DFT results

Crystal & Symmetry & Case & Theory & Thermopower at 600 K for a doping level of 1e+18 cm⁻³ [μV/K] & Thermopower at 600 K for a doping level of 1e+19 cm⁻³ [μV/K] & Thermopower at 600 K for a doping level of 1e+20 cm⁻³ [μV/K] & Thermopower at 600 K for a doping level of 1e+21 cm⁻³ [μV/K] \\
\hline
La2GeMoO8 & #82 & electrons as charge carriers & r2SCAN + spin-orbit coupling & -764 & -565 & -367 & -174 \\